DFT results

CoFeNi₅Pt (P4/mmm) by r2SCAN+rVV10 (remark: another spin order may be lower) -> net moment 9.10 μB/formula unit
HoPt₈ (I4/mmm) by r2SCAN meta-GGA (remark: 4f moments left out) -> total spin moment 0.00 μB/formula unit
NaBiO3 (Pnma) by r2SCAN meta-GGA -> total spin moment per formula unit 0.00 μB
Ca₅Ir₁₉P₁₂ (P6̄2m) by r2SCAN meta-GGA -> magnetic moment 0.00 μB per formula unit
Li₄O₈V₃ (P4₃32) by r2SCAN+U (remark: the magnetic order is undecided) -> magnetic moment 3.0 μB/formula unit
BaAc2BeO5 (I4/mcm) by GGA-PBEsol -> net moment per formula unit 0.00 μB
CCo₆Hf₂ (Fm3̄m) by PBEsol+SOC (remark: another spin order may be lower) -> net moment per formula unit 1.84 μB
Be₂GaGe₂N₅ (Cmc2₁) by r2SCAN meta-GGA -> magnetic moment 0.00 μB/formula unit
alumotantite (aluminum tantalate) by r2SCAN meta-GGA -> total spin moment 0.00 μB per formula unit
Ga₂LiY₃ (P3̄m1) by r2SCAN meta-GGA -> net moment m per formula unit 0.00 μB
O₆Sn₃W (R3) by rev-vdW-DF2 -> magnetic moment per formula unit 0.00 μB
CuFeK₃O₄ (Cmcm) by r2SCAN meta-GGA (remark: another spin order may be lower) -> total magnetic moment per formula unit 4.00 μB